## WAlO$_4$ [Cmmm, no. 65], (001) plane strained biaxially by +0.75%
DFT-r2SCAN results
lattice parameter a: 6.380 Å
b-axis lattice constant: 6.685 Å
c: 2.814 Å
volumetric mass density: 7.604 g cm⁻³
mean nearest-neighbour distance: 1.905 Å
min. W–1NN distance: 1.915 Å
lab value: unstrained WAlO4 (C2/m): density = 7.69 g/cm³ (single crystal)

## Hg3SbI3 [Pm]
r2SCAN+rVV10 results
V$_{zz}$(Sb): -9.42 ×10²¹ V/m²
EFG asymmetry (Sb): 0.98
modulus of the antimony nuclear quadrupole coupling e²Qq/h: 124 MHz
highest NQR transition frequency for Sb: 32.8 MHz

## R-3 SbI3(10-11) on R-3c IrF3(10-14)
r2SCAN+rVV10 with HSE06 band edges results
valence band offset (film relative to the substrate): -0.337 eV
conduction band offset (film relative to the substrate): -1.38 eV

## CsRbGa2Cl8 [R-3]
r2SCAN+rVV10 results
valence-band separation E$_{v1}$ − E$_{v2}$: 0.00 eV

## IrSiS [P21/c], P on S's site, in the growth that favours it most
r2SCAN with HSE06 band edges results
defect formation energy with E$_F$ halfway between the VBM and CBM: 1.28 eV

## Mg$_2$Pd$_2$Al [Immm, no. 71]
DFT-r2SCAN results
V$_{zz}$(Mg): -1.10 ×10²¹ V/m²
EFG asymmetry (Mg): 0.45
modulus of the magnesium nuclear quadrupole coupling e²Qq/h: 5.28 MHz
highest NQR transition frequency for Mg: 1.53 MHz
V$_{zz}$(Pd): -11.8 ×10²¹ V/m²
EFG asymmetry (Pd): 0.17

## D03-ordered Fe$_3$Be
DFT-r2SCAN results
magnetization M: 1.9 μ_B/atom

## Al7GeW12O48 [P1]
DFT-r2SCAN results
volume per atom: 15 Å^3/atom

## AgZn$_3$Al$_3$ [P6$_3$/m, no. 176]
DFT-r2SCAN results
average Bader charge of Ag: -0.61 e
average Bader charge of Zn: -0.20 e
average Bader charge of Al: 0.40 e

## SnSiS$_2$Se$_2$ [C2, no. 5]
DFT (LDA) results
S-wave velocity of the polycrystalline material: 1.797 km s⁻¹
Θ$_D$ (elastic): 204.0 K

## YInF6 [Fm-3m], Mg on In's site
r2SCAN with HSE06 band edges results
remark: further charges may be stable
emission linewidth at room temperature for electron capture by the 0 charge state: 0.87 eV

## Pb$_3$Bi$_2$Te$_6$ (10-1) surface [C2/m, no. 12]
DFT-r2SCAN results
surface ionization energy: 5.0 eV